According to rev-vdW-DF2, rhombohedral SnGeSi$_{8}$ (R3m, rhombohedral) has a unit cell volume (hexagonal axes, 30 atoms) of 662.0 Å³. At the HSE06 level, rhombohedral Pd$_{3}$Tl$_{2}$SeS (R3m, rhombohedral) shows a cell volume (hexagonal axes, 21 atoms) of 433.5 Å³. At the PBE level, orthorhombic TiOS (Cmmm, orthorhombic) shows a unit cell volume of 173.4 Å³ and a number of atoms in the cell of 12. At the PET-MAD-S 1.6 (machine-learned potential) level, orthorhombic BaRhIrSn$_{2}$ (F222, orthorhombic) shows a conventional cell volume (20 atoms) of 482.2 Å³ and a volume per atom of 24.11 Å³. At the SevenNet-0 (machine-learned potential) level, L12 UPb$_{3}$ shows a unit cell volume of 113.4 Å³ and a number of atoms in the cell of 4. According to PBEsol, ScAlN2 (P4/mmm) has a unit-cell volume of 39.79 Å³ and a number of formula units Z of 1. According to r2SCAN, hexagonal Zr$_{6}$PtSb$_{2}$ (P-62m, hexagonal) has a cell volume V of 198.2 Å³, a number of atoms in the cell of 9 and a volume per atom of 22.02 Å³. At the PBEsol level, diamond cubic Si (Fd-3m) shows a unit cell volume of 161.0 Å³, a number of atoms in the cell of 8 and a volume per atom of 20.13 Å³. At the r²SCAN+rVV10 level, orthorhombic LuSCl (Pbcn, orthorhombic) shows a volume of the unit cell (36 atoms) of 1048 Å³. According to r²SCAN+rVV10, TaNb3Ni2Si4 (Cm) has a cell volume (20 atoms) of 279.9 Å³. According to SevenNet-l3i5+D3(BJ) (machine-learned potential), orthorhombic HfZrSn$_{2}$O$_{8}$ (C222, orthorhombic) has a unit cell volume of 340.8 Å³ and a number of atoms in the cell of 24. According to r²SCAN+rVV10, TlSnCl3 (Cmcm) has a unit cell volume of 579.8 Å³ and a number of atoms in the cell of 20. At the PET-OMat-S (machine-learned potential) level, trigonal TaSiC$_{2}$ (P3m1, trigonal) shows a unit cell volume (12 atoms) of 144.5 Å³. According to r2SCAN, orthorhombic CuN$_{2}$I (Pmma, orthorhombic) has a cell volume V of 188.1 Å³, a number of atoms in the cell of 8 and a volume per atom of 23.51 Å³. According to PBE, orthorhombic K$_{2}$SO$_{4}$ (Cmc2$_{1}$, orthorhombic) has a unit-cell volume of 501.5 Å³ and a number of formula units Z of 4. According to r²SCAN+U, trigonal SrFePuO$_{6}$ (P-31c, trigonal) has a unit cell volume of 264.2 Å³, a number of formula units Z of 2 and a volume per atom of 14.68 Å³. At the r2SCAN level, tetragonal FeZn (P4/mmm, tetragonal) shows a volume of the conventional unit cell (Z = 1) of 25.02 Å³ and a volume per atom of 12.51 Å³. At the LDA level, rhombohedral AlTe (R-3m, rhombohedral) shows a volume of the unit cell (hexagonal axes) of 355.5 Å³ and a number of atoms in the cell of 12. At the SevenNet-0 (machine-learned potential) level, monoclinic YInGa$_{2}$Al$_{2}$N$_{6}$ (Cm, monoclinic) shows a unit cell volume of 315.9 Å³ and a number of atoms in the cell of 24. According to BLYP, Ti2CS (P63/mmc) has a unit-cell volume (8 atoms) of 104.6 Å³. According to r2SCAN, hexagonal LiBaF$_{3}$ (P6$_{3}$/mmc, hexagonal) has a cell volume (Z = 2) of 126.7 Å³ and a volume per atom of 12.67 Å³. At the MS2 level, hexagonal VTaC$_{2}$ (P-6m2, hexagonal) shows a cell volume (4 atoms) of 40.03 Å³. According to r2SCAN, Cd4Nb2O9 (P3c1) has a cell volume (Z = 2) of 382.8 Å³ and a volume per atom of 12.76 Å³. At the vdW-DF-cx level, SnCu (R-3m) shows a cell volume V (hexagonal axes, Z = 3) of 110.5 Å³.